formula; space group; case; method; result
AgMnCrS₄; Imma; -; DFT-r2SCAN; "energy above hull 0.0 meV/atom; cohesive energy 3.83 eV/atom; states at Fermi level 0.13 per eV per atom; unenhanced Sommerfeld coefficient 2.17 mJ/(mol K²); density 4.37 g/cm³"
Ca₃Al₂Si₂; Immm; -; DFT-r2SCAN; "energy above hull 6 meV/atom; cohesive energy 3.75 eV/atom; states at Fermi level 0.24 per eV per atom; unenhanced Sommerfeld coefficient 4.06 mJ/(mol K²); density 2.23 g/cm³"
LaRhSiP; P4/nmm; -; PBEsol+DMFT; electronic heat capacity coefficient γ 3.932 mJ/(mol K²)
CaMgAg₂; P4/mmm; -; DFT-r2SCAN; "energy above hull 32 meV/atom; cohesive energy 2.61 eV/atom; states at Fermi level 0.40 per eV per atom; unenhanced Sommerfeld coefficient 3.80 mJ/(mol K²); density 5.40 g/cm³"
Ti₆NSe₂; C2/m; -; DFT-r2SCAN; "energy above hull 45 meV/atom; cohesive energy 5.28 eV/atom; states at Fermi level 0.52 per eV per atom; unenhanced Sommerfeld coefficient 11.16 mJ/(mol K²); density 5.80 g/cm³"
Sc₄FeCo; P4/mmm; -; PBEsol+DMFT; electronic heat capacity coefficient γ 15.612 mJ/(mol K²)
Ca₃MoO₆; R3̄; -; DFT-r2SCAN; "vibrational entropy (50 K) 8 J/(mol K); vibrational entropy (100 K) 38 J/(mol K); vibrational entropy (200 K) 118 J/(mol K); vibrational entropy (298 K) 188 J/(mol K); vibrational entropy (600 K) 340 J/(mol K); vibrational entropy (1000 K) 462 J/(mol K)"
CaCo2Sn2; I4/mmm; (101) surface, 3.9 Å film; PBEsol+DMFT; electronic heat capacity coefficient γ 38.140 mJ/(mol K²)